DFT results

Within r2SCAN, C4 Hf1 Ti4 (I4/m, tetragonal) is found to have a unit cell volume of 212.4 Å³ and a number of formula units Z of 2.
Al2 Ga1 P3 (I-4m2, tetragonal) was studied in GFN1-xTB (tight binding), where its unit cell volume (Z = 2) equals 261.2 Å³.
Within PET-OMAD-S+D3(BJ) (machine-learned potential), As2 In4 N1 P1 (I-4, tetragonal) is found to have a unit cell volume (Z = 2) of 369.3 Å³ and a volume per atom of 23.08 Å³.
Sr2Ni4Mg3Zn3 (P2/m) was studied in r2SCAN, where its unit cell volume (12 atoms) equals 219.4 Å³ and its volume per atom equals 18.28 Å³.
Within r²SCAN+rVV10, NaBrO2·3H2O (P-1, triclinic) is found to have a unit cell volume of 263.4 Å³ and a number of atoms in the cell of 26.
Sn1 Te2 (P-3m1, trigonal) was studied in vdW-DF3-opt2, where its unit cell volume (3 atoms) equals 93.36 Å³.
Ga1 La1 Zn1 (P63/mmc, hexagonal) was studied in r²SCAN+D3(BJ), where its unit cell volume (Z = 2) equals 138.1 Å³.
La2 O5 Ti1 (C2/m, monoclinic) was studied in r2SCAN, where its unit cell volume (32 atoms) equals 480.3 Å³.
Within r²SCAN+rVV10, Cu2 S4 Ta1 Tl1 (Ama2, orthorhombic) is found to have a unit cell volume of 722.2 Å³, a number of atoms in the cell of 32 and a volume per atom of 22.57 Å³.
Within r2SCAN, Ni1 P6 Pt2 (Pbca, orthorhombic) is found to have a unit cell volume (Z = 8) of 1082 Å³.
Within r2SCAN, Ge1 Si11 (P-4m2, tetragonal) is found to have a unit cell volume (12 atoms) of 243.7 Å³.
Within r²SCAN+rVV10, Br6 Cd1 Pd1 Rb1 (C2, monoclinic) is found to have a unit cell volume of 611.5 Å³, a number of formula units Z of 2 and a volume per atom of 33.97 Å³.
Sn1 Te4 Tl2 Zn1 (I-42m, tetragonal) was studied in r²SCAN+rVV10, where its unit cell volume equals 504.8 Å³ and its number of formula units Z equals 2.
CsSn2F5 (Imm2) was studied in r²SCAN+rVV10, where its unit cell volume equals 310.6 Å³ and its number of atoms in the cell equals 16.
scheelite-type CaZnF4 was studied in SevenNet-0 (machine-learned potential), where its unit cell volume (24 atoms) equals 321.1 Å³ and its volume per atom equals 13.38 Å³.
Cd5 Mg1 S3 Te3 (P3m1, trigonal) was studied in r2SCAN, where its unit cell volume (12 atoms) equals 358.2 Å³ and its volume per atom equals 29.85 Å³.
Al2 Cd1 O6 Sn1 (P-6m2, hexagonal) was studied in r2SCAN, where its unit cell volume equals 123.3 Å³, its number of atoms in the cell equals 10 and its volume per atom equals 12.33 Å³.
N2 Nb1 Ti1 (P4/mmm, tetragonal) was studied in LDA, where its unit cell volume (4 atoms) equals 39.13 Å³.
LaRhGa4 (Cmcm) was studied in r2SCAN, where its unit cell volume (24 atoms) equals 457.7 Å³ and its volume per atom equals 19.07 Å³.
ZnB2S4 (I-4) was studied in r2SCAN, where its unit cell volume equals 219.7 Å³ and its number of atoms in the cell equals 14.
Within r²SCANh, Ga2SbAs (Pmn21) is found to have a unit cell volume of 407.5 Å³ and a number of formula units Z of 4.
Within optB86b-vdW, bulk Janus 2H-MoSeS is found to have a unit cell volume (6 atoms) of 114.8 Å³.
Within r2SCAN, B6 Ca1 (Pm-3m, cubic) is found to have a unit cell volume of 70.70 Å³, a number of atoms in the cell of 7 and a volume per atom of 10.10 Å³.
Within PBE, Mg1 Se2 Zn1 (P4/mmm, tetragonal) is found to have a unit cell volume of 80.64 Å³ and a number of atoms in the cell of 4.